[DFT-PBEsol] Al1 In2 P3 (I-4m2, tetragonal): lowest optical phonon frequency at Γ (imaginary shown as negative) = 63.32 cm⁻¹, directionally averaged lattice thermal conductivity κL at room temperature = 30.00 W/m-K, 300 K lattice thermal conductivity (LTC) transverse to the c axis = 33.51 W/m-K, Tr(κL)/3 at room temperature with zero isotopic mass variance = 30.08 W/m-K
[PBE+SOC] HgF2 (Fm-3m), at 3 GPa: average electron effective mass = 0.28 m₀
[GW (G0W0 from PBEsol)] ordered In0.5Al0.5N (P3m1, trigonal), (10-10)-plane biaxial strain: -3.6%: calculated energy band gap = 2.04 eV; vs measured: In0.5Al0.5N (alloy, wurtzite, P63mc): optical gap = 2.56 eV (film, sputtered on sapphire, degenerate n-type 10^20-10^21 cm-3, Burstein-Moss shifted)
[HSE06@PBE] rock-salt KBr (Fm-3m, cubic), at p = 6 GPa: calculated energy band gap = 6.31 eV; vs measured: KBr (rock-salt, Fm-3m) at ambient pressure: band gap = 7.5 eV (approximate)